Calculated properties

| Compound | Functional | Remark | Result |
|---|---|---|---|
| P6$_3$mc MgTe(10$\bar{1}$0) on Fm$\bar{3}$m Mg$_2$Ge(111) | r²SCAN+rVV10 | - | work of separation W$_{sep}$ 0.795 J/m^2; smallest cross-interface atomic separation 2.71 angstrom; dipole-induced potential shift at the interface 1.22 eV |
| Fm-3m LiCl(100) on P21/c La2SiO5(100) | r²SCAN+rVV10 | - | work of separation W$_{sep}$ 0.776 J/m^2; smallest cross-interface atomic separation 1.86 angstrom; dipole-induced potential shift at the interface 0.836 eV |
| Pm-3m RuAl(100) on Pnma SrCO3(001) | r²SCAN+rVV10 | this method failed a lab check: work of separation | work of separation W$_{sep}$ 1.02 J/m^2 |
| Pbam Y4C5(010) on P21/m ZrSe3(001) | r²SCAN+rVV10 | this method failed a lab check: work of separation | work of separation W$_{sep}$ 1.90 J/m^2 |
| R-3c NdAlO3(0001) on R-3c Al2O3(01-12) | r²SCAN+rVV10 | - | work of separation W$_{sep}$ 2.00 J/m^2; smallest cross-interface atomic separation 1.85 angstrom; dipole-induced potential shift at the interface -1.57 eV |
| P6$_3$/mmc Ti$_2$InN(0001) on I4/mcm V$_5$Si$_3$(101) | r²SCAN+rVV10 | - | work of separation W$_{sep}$ 4.49 J/m^2; smallest cross-interface atomic separation 2.39 angstrom; work function difference (Ti$_2$InN minus V$_5$Si$_3$) 0.51 eV |
| P$\bar{4}$m2 Ga$_2$AsP(112) [zincblende (110)] on I$\bar{4}$2d ZnGeAs$_2$(110), lattice match 2 | r²SCAN+rVV10 | - | ideal work of separation 1.75 J/m^2; min. cross-interface atomic distance 2.34 angstrom; dipole-induced energy shift at the interface -0.02 eV |
| P$\bar{4}$m2 Ga$_2$AsP(100) [zincblende (110)] on I$\bar{4}$2m Zr$_3$GeO$_8$(101) | r²SCAN+rVV10 | - | work of separation W$_{sep}$ 1.05 J/m^2; smallest cross-interface atomic separation 1.91 angstrom; dipole-induced potential shift at the interface 0.81 eV |
| Pm-3m ScPt3(111) on Fd-3m MgCu2(111) | r²SCAN+rVV10 | - | work of separation W$_{sep}$ 3.71 J/m^2; smallest cross-interface atomic separation 2.57 angstrom; work function difference (ScPt$_3$ minus MgCu$_2$) 0.40 eV |
| R$\bar{3}$ Mo$_3$Te$_4$(11$\bar{2}$0) on P6$_3$/mmc Ru(0001) | r²SCAN+rVV10 | - | work of separation W$_{sep}$ 2.31 J/m^2; smallest cross-interface atomic separation 2.60 angstrom; work function difference (Mo$_3$Te$_4$ minus Ru) 0.0855 eV |
| Pm$\bar{3}$m LaPd$_3$(110) on R$\bar{3}$ MnTiO$_3$(10$\bar{1}$4) | r²SCAN+rVV10 | this method failed a lab check: work of separation | work of separation W$_{sep}$ 1.49 J/m^2 |
| Pm$\bar{3}$m FeRh(100) on I4/mmm WSi$_2$(001) | r²SCAN+rVV10 | - | work of separation W$_{sep}$ 4.82 J/m^2; smallest cross-interface atomic separation 2.20 angstrom; work function difference (FeRh minus WSi$_2$) -0.292 eV |
| Fd$\bar{3}$m C(100) on I4/mmm Ca$_4$As$_2$O(101) | r²SCAN+rVV10 | - | work of separation W$_{sep}$ 1.69 J/m^2; smallest cross-interface atomic separation 2.07 angstrom |
| NiAl(110)/YOF(0001) stack | r²SCAN+rVV10 | this method failed a lab check: a work of adhesion's change between two substrates | work of separation W$_{sep}$ 0.420 J/m^2; interfacial work of adhesion (bounded above by 2γ of the metal) 0.421 J/m^2; Young's contact angle 142 deg |
| P6/mmm HfB2(0001) on Fm-3m Pt(111) | r²SCAN+rVV10 | - | work of separation W$_{sep}$ 6.40 J/m^2; smallest cross-interface atomic separation 2.56 angstrom; work function difference (HfB$_2$ minus Pt) -1.05 eV |
| P$\bar{3}$m1 La$_2$O$_3$(01$\bar{1}$1) on Fm$\bar{3}$m LaN(100) | r²SCAN+rVV10 | - | work of separation W$_{sep}$ 0.94 J/m^2; smallest cross-interface atomic separation 2.42 angstrom; dipole-induced potential shift at the interface -0.15 eV |
| P6/mmm MgB$_2$(10$\bar{1}$0) on I4/mcm W$_5$Si$_3$(110) | r²SCAN+rVV10 | - | work of separation W$_{sep}$ 4.75 J/m^2; smallest cross-interface atomic separation 2.05 angstrom; work function difference (MgB$_2$ minus W$_5$Si$_3$) 0.13 eV |
| P$\bar{3}$m1 CaO$_2$H$_2$(0001) on Imma Zn$_2$SnO$_4$(101) [spinel (111)] | r²SCAN+rVV10 | - | work of separation W$_{sep}$ 1.00 J/m^2; smallest cross-interface atomic separation 1.68 angstrom; dipole-induced potential shift at the interface -3.01 eV |
| Pca2$_1$ HfO$_2$(100) on R$\bar{3}$m B(01$\bar{1}$2) | r²SCAN+rVV10 | - | work of separation W$_{sep}$ 2.79 J/m^2; smallest cross-interface atomic separation 1.46 angstrom; dipole-induced potential shift at the interface -1.06 eV |
| Pm$\bar{3}$m TiRu(100) on I4$_1$/amd HfSiO$_4$(110) | r²SCAN+rVV10 | this method failed a lab check: work of separation | work of separation W$_{sep}$ 2.15 J/m^2 |
| P$\bar{4}$2$_1$m BaTe$_3$(100) on R$\bar{3}$m Ba$_3$Nb$_2$O$_8$(01$\bar{1}$2) | r²SCAN+rVV10 | - | work of separation W$_{sep}$ 0.702 J/m^2; smallest cross-interface atomic separation 2.50 angstrom; dipole-induced potential shift at the interface 0.809 eV |
| Im$\bar{3}$m Mo(100) on P$\bar{4}$2$_1$c Pd$_4$S(001) | r²SCAN+rVV10 | - | work of separation W$_{sep}$ 4.88 J/m^2; smallest cross-interface atomic separation 2.60 angstrom; work function difference (Mo minus Pd$_4$S) -0.863 eV |
| P2/c ScTaO$_4$(110) on Cmc2$_1$ Cs$_2$S$_3$(010) | r²SCAN+rVV10 | - | work of separation W$_{sep}$ 0.638 J/m^2; smallest cross-interface atomic separation 2.61 angstrom; dipole-induced potential shift at the interface 2.17 eV |
| I4/mmm ZrH$_2$(101) on I4/mcm SrS$_2$(112) | r²SCAN+rVV10 | this method failed a lab check: work of separation | work of separation W$_{sep}$ 1.47 J/m^2 |